Calculated properties

At the r²SCAN+rVV10 level, Ba2PH (space group R-3m, No. 166) shows a magnetic moment of 0.00 μB/formula unit.
At the r²SCAN+D4 level, BiAsS3 (space group Pnma, No. 62) shows a magnetic moment of 0.00 μB per formula unit.
According to r²SCAN+rVV10, LaAsP4 (space group P2_1/m, No. 11) has a magnetic moment of 0.00 μB per formula unit.
At the HSE06 hybrid DFT level, WHfVO6 (space group P2) (remark: another spin order may be lower) shows a magnetic moment of 1.00 μB/formula unit.
According to DFT-LDA, BaIn2Bi (space group Cmcm) has a total magnetic moment of 0.00 μB/formula unit.
At the r2SCAN meta-GGA level, AlMoMn2 (space group Fm-3m, No. 225) shows a magnetic moment of 5.34 μB/formula unit.
At the r2SCAN meta-GGA level, Co4YCa (space group F-43m, No. 216) shows a net moment of 4.93 μB/formula unit.
At the DFT (PBE) level, filled skutterudite Fe4BaSb12 (remark: other calculations of this phase find no net moment) shows a magnetic moment per formula unit of 1.73 μB.
According to DFT (PBEsol), LaCo2Ag (space group P4/mmm) (remark: another spin order may be lower) has a magnetic moment of 1.32 μB per formula unit.
At the r2SCAN meta-GGA level, Ba2Pt3Ge5 (space group Ibam) shows a total spin moment per formula unit of 0.00 μB.
According to r2SCAN meta-GGA, Ca2Na2Si5O13 (space group P-1, No. 2) has a total magnetic moment of 0.00 μB/formula unit.
At the r2SCAN meta-GGA level, VHfSi (space group I4/mmm, No. 139) shows a net magnetic moment of 0.00 μB/formula unit.